Calculated properties

We ran r2SCAN+rVV10 on TlPrAg2Te3 [R3m] and found that its volume of the unit cell (hexagonal axes, 21 atoms) is 653.5 Å³ and its volume per atom is 31.12 Å³.

We ran r2SCAN meta-GGA on GaRhF6 [P21/c] and found that its volume of the unit cell (48 atoms) is 556.8 Å³.

When MnSnO3 [R3c] is calculated with rigid-ion Morse (force field) (remark: not the ground state), the volume of the unit cell (hexagonal axes) is 354.3 Å³ and the number of atoms in the cell is 30.

When Na6H2Cl3F [Cm] is calculated with SevenNet-l3i5 (machine-learned potential), the volume of the unit cell is 452.9 Å³ and the number of atoms in the cell is 24.

When GeAs4Se8 [F-43m] is calculated with r2SCAN+rVV10, the volume of the unit cell (Z = 4) is 1322 Å³ and the volume per atom is 25.42 Å³.

We ran PET-OMat-S (machine-learned potential) on HfZr3C4 [C2/m] and found that its volume of the unit cell is 206.8 Å³ and its number of formula units Z is 2.

When ordered MgTe0.5Se0.5 [P4/mmm] is calculated with DFT (PBEsol), the volume of the unit cell is 92.48 Å³, the number of atoms in the cell is 4 and the volume per atom is 23.12 Å³.

We ran SevenNet-0 (machine-learned potential) on KMnP [P4/nmm] (remark: not the ground state) and found that its volume of the unit cell is 153.5 Å³ and its number of formula units Z is 2.

We ran r2SCAN meta-GGA on Hf2InC MAX phase [P63/mmc] and found that its volume of the unit cell is 140.2 Å³, its number of atoms in the cell is 8 and its volume per atom is 17.53 Å³.

When SrPdF6 [Fm-3m] is calculated with PET-MAD-S 1.6 (machine-learned potential), the volume of the unit cell is 639.6 Å³, the number of formula units Z is 4 and the volume per atom is 19.99 Å³.

We ran DFT (PBEsol) on Ga2Te3 [P61] and found that its volume of the unit cell is 919.2 Å³ and its number of formula units Z is 6.

We ran r2SCAN+rVV10 on Sb2SiSe5 [P21/c] and found that its volume of the unit cell (Z = 8) is 1770 Å³.

We ran r2SCAN meta-GGA on CaS [P63/mmc] and found that its volume of the unit cell (Z = 2) is 113.0 Å³ and its volume per atom is 28.25 Å³.

We ran MS0 on MgPt3Ag2 [P-3m1] and found that its volume of the unit cell (6 atoms) is 93.01 Å³.

We ran MACE-MPA-0 (machine-learned potential) on BaRuO3 [P63mc] and found that its volume of the unit cell (10 atoms) is 154.2 Å³.

We ran HSE06 hybrid DFT on FeRh2In [R-3m] (remark: not the ground state) and found that its volume of the unit cell (hexagonal axes) is 179.3 Å³ and its number of atoms in the cell is 12.

We ran MACE-MPA-0 (machine-learned potential) on Y3TaO7 [Cmcm] and found that its volume of the unit cell (44 atoms) is 596.5 Å³.

When CsPb2F5 [I4/mmm] is calculated with DFT (PBEsol), the volume of the unit cell is 309.8 Å³ and the number of atoms in the cell is 16.

When InSnS [R-3m] is calculated with rev-vdW-DF2, the volume of the unit cell (hexagonal axes, 18 atoms) is 539.9 Å³.

We ran DFT (PBEsol) on RbFeCl3 [P63/mmc] and found that its volume of the unit cell is 242.5 Å³ and its number of formula units Z is 2.

We ran r2SCAN+rVV10 on Sc2TcCu [Fm-3m] and found that its volume of the unit cell is 264.8 Å³ and its number of atoms in the cell is 16.

When CaZrBi2 [C2/m] is calculated with DFT (PBEsol), the volume of the unit cell is 231.0 Å³, the number of formula units Z is 2 and the volume per atom is 28.87 Å³.

We ran r2SCAN meta-GGA on ScNiRhGe3 [I4/mmm] and found that its volume of the unit cell is 388.6 Å³, its number of formula units Z is 4 and its volume per atom is 16.19 Å³.

When PbHg4S5 [P3m1] is calculated with DFT (PBEsol), the volume of the unit cell is 539.1 Å³, the number of formula units Z is 2 and the volume per atom is 26.96 Å³.